Calculated properties

Calculations on Sr₅Si₂As₆ (No. 55) with r2SCAN+rVV10 yield an average QTAIM charge of Sr of 1.41 e, an average QTAIM charge of Si of 0.80 e and an average QTAIM charge of As of -1.45 e.
With r2SCAN, we obtain for CrIrAl₅ (No. 123) an average QTAIM charge of Cr of 0.23 e, an average QTAIM charge of Ir of -4.88 e and an average QTAIM charge of Al of 0.93 e.
With r2SCAN, we obtain for Sr₂Ag₂Au₄Al (No. 139) an average QTAIM charge of Sr of 1.45 e, an average QTAIM charge of Ag of -0.39 e, an average QTAIM charge of Au of -0.98 e and an average QTAIM charge of Al of 1.80 e.
Calculations on MnRuPdGa (No. 216) with r2SCAN yield an average QTAIM charge of Mn of 0.83 e, an average QTAIM charge of Ru of -0.63 e, an average QTAIM charge of Pd of -0.67 e and an average QTAIM charge of Ga of 0.47 e.
With r2SCAN, we obtain for scandium monosulfide (No. 194) an average QTAIM charge of Sc of 1.61 e and an average QTAIM charge of S of -1.61 e.
With r2SCAN+U, we obtain for Na₂CuNiF₆ (No. 14) an average QTAIM charge of Na of 0.91 e, an average QTAIM charge of Cu of 1.44 e, an average QTAIM charge of Ni of 1.49 e and an average QTAIM charge of F of -0.79 e.
With r2SCAN, we obtain for BaSr3Ca4 (Pmn21) an average QTAIM charge of Ba of 0.53 e, an average QTAIM charge of Sr of 0.64 e and an average QTAIM charge of Ca of -0.61 e.
Calculations on Na₂NiOsO₆ (No. 14) with r2SCAN+U yield an average QTAIM charge of Na of 0.89 e, an average QTAIM charge of Ni of 1.45 e, an average QTAIM charge of Os of 2.96 e and an average QTAIM charge of O of -1.03 e.